Computed values

r2SCAN+rVV10 gives Al2Sn3N4 in P3m1 (remark: the magnetic order is undecided) a Fermi-level spin polarization magnitude of 4 %.